MACE-MPA-0 (machine-learned potential) run on MgScTiCSn (#47), +2.25% uniaxial strain along [010], other dimensions held finished: frequency of the lowest Γ-point optical mode (negative values denote imaginary frequencies) = 98.49 cm⁻¹
r²SCAN run on Ni3Si (nickel silicide) (#82) finished: shear elastic modulus = 59 GPa, Young's modulus E = 161 GPa; vs measured: Ni3Si (Pm-3m): Young's modulus 139.3 GPa
r²SCAN+U run on α-NaFeO2 (R-3m), at 600 K finished: κ_lat (a axis) = 6.2 W/(m·K), b-axis lattice thermal conductivity = 6.2 W/(m·K), lattice thermal conductivity along [001] = 3.5 W/(m·K)
r²SCAN with spin–orbit coupling run on low-temperature monoclinic BaBiO3 (#14) finished: hole-band spin splitting = 0.00 meV, k-linear spin-splitting coefficient of the valence band = 0.00 eV Å, energy separation of the spin-split conduction bands = 0.00 meV, spin-splitting strength α in the conduction band = 0.00 eV Å
r²SCAN+rVV10 run on K2YP2S7 (#5) finished: E_above_hull = 16 meV per atom, E_coh = 4.10 eV atom⁻¹, D_calc = 2.44 g/cc
r²SCAN run on U4Re7Si6 (Im-3m) finished: bulk modulus K = 213 GPa
r²SCAN run on Rb3Cu2InF9 (rubidium copper indium fluoride) (#12) finished: copper site moment = 0.42 μB
r²SCAN+U run on Rb3MnO3 (P21/c) finished: u_rms(Rb) along a at 298 K = 0.132 angstrom, root mean square displacement (RMSD) of Rb along the crystallographic b axis at 298 K = 0.134 angstrom, Rb c-axis RMS displacement at 298 K = 0.130 angstrom, u_rms(Mn) along a at 298 K = 0.101 angstrom, root mean square displacement (RMSD) of Mn along the crystallographic b axis at 298 K = 0.096 angstrom, Mn c-axis RMS displacement at 298 K = 0.099 angstrom